DFT results

According to HSE, ScMn5 [No. 216] (remark: not the ground state) has a magnetic moment per formula unit of 20.01 μB.

According to r²SCAN, CoBe3Zn2 [No. 166] has a magnetic moment per formula unit of 0.00 μB.

According to r²SCAN+U, Co2FeSbO6 [No. 146] has a magnetic moment per formula unit of 0.00 μB.

According to r²SCAN, Ba4CrCoAs4 [No. 2] has a magnetic moment per formula unit of 0.00 μB.

According to r²SCAN, CsCl-type TaMo has a magnetic moment per formula unit of 0.00 μB.

At the r²SCAN+U level, K3Pu2O7 [No. 36] shows a magnetic moment per formula unit of 1.00 μB.

At the r²SCAN level, LiIr2B2 [No. 139] shows a magnetic moment per formula unit of 0.00 μB.

At the r²SCAN level, SeO2 [No. 135] shows a magnetic moment per formula unit of 0.00 μB.

At the r²SCAN level, RhZrNb2Se6 [No. 182] shows a magnetic moment per formula unit of 0.00 μB.

According to r²SCAN+rVV10, KTi4Se8 [No. 166] has a magnetic moment per formula unit of 0.58 μB.

At the r²SCAN+rVV10 level, Cs2MgPu2S6 [No. 12] shows a magnetic moment per formula unit of 8.00 μB.

According to BLYP, CrAg3Se4 [No. 215] has a magnetic moment per formula unit of 1.21 μB.

According to r²SCAN+rVV10, In2Hf2(Se2)(P2Se6)Se4 [C2/m] has a magnetic moment per formula unit of 0.00 μB.

According to PBE+U, Na4Tl2Cr2O7 [P2/c] (remark: another spin order may be lower) has a magnetic moment per formula unit of 4.00 μB.

According to r²SCAN, YThB5 [Pnma] has a magnetic moment per formula unit of 0.00 μB.

At the HSE03 level, LiVF4 [No. 109] shows a magnetic moment per formula unit of 2.00 μB.